* Pmmn Cu₃Al(001) grown on I4̄2d zinc silicon arsenide (110): r²SCAN+rVV10 (remark: this method failed a lab check: work of separation) work of separation 1.47 J/m²
* Fm-3m LiF(100) on F-43m ZnTe(100): r²SCAN+rVV10 work of separation 0.276 J/m², shortest distance across 2.24 Å, interface dipole -1.39 eV
* P4̄3m copper niobium selenide (100) grown on I4₁/amd titanium dioxide (112): r²SCAN+rVV10 work of separation 0.357 J/m², shortest distance across 1.89 Å, interface dipole 0.173 eV
* F4̄3m boron nitride (100) grown on Fm3̄m barium magnesium tungstate (100): r²SCAN+rVV10 work of separation 2.38 J/m², shortest distance across 1.36 Å, interface dipole 0.997 eV